First-principles data

Within DFT (r2SCAN), Sr₂PdGa₃ intermetallic (P-6m2) is found to have an average formation energy E_f for a vacancy set of 1.34 eV.
Within DFT (r2SCAN), Ca5Sb3 (P63/mcm) is found to have an average formation energy E_f for a vacancy set of 1.11 eV.
Hf2CrCo3 (R-3m) was studied in DFT (r2SCAN), where its average formation energy E_f for a vacancy set equals 2.37 eV.
Sc5Ag3 (P4/mmm) was studied in DFT (r2SCAN), where its average formation energy E_f for a vacancy set equals 1.51 eV.
Within DFT (r2SCAN), TaRe2Rh3 (P2/c) is found to have an average formation energy E_f for a vacancy set of 2.88 eV.
Within DFT (r2SCAN), hafnium titanium carbide (HfTi₂C₃) (Immm) (remark: sensitive to the supercell) is found to have an average formation energy E_f for a vacancy set of 3.18 eV.
magnesium platinum germanide (MgPt₂Ge) (Cmcm) was studied in DFT (r2SCAN), where its average formation energy E_f for a vacancy set equals 1.06 eV.
Within DFT (r2SCAN), Mg2RhSi (P63/mmc) is found to have an average formation energy E_f for a vacancy set of 1.61 eV.
Within DFT (r2SCAN), nickel silicide (Ni₅Si) (P4/mmm) is found to have an average formation energy E_f for a vacancy set of 1.20 eV.
Within DFT (r2SCAN), HfMnGe (P-62m) is found to have an average formation energy E_f for a vacancy set of 2.13 eV.
scandium nickel silicide (Sc₃NiSi₃) (C2/m) was studied in DFT (r2SCAN), where its average formation energy E_f for a vacancy set equals 2.01 eV.